| Crystal | Symmetry | Method | Total spin moment per formula unit [μB] |
|---|---|---|---|
| CdSbP | P41212 | HSE06 | 0.00 |
| CaRu2As2 | I4/mmm | PBE | 0.00 |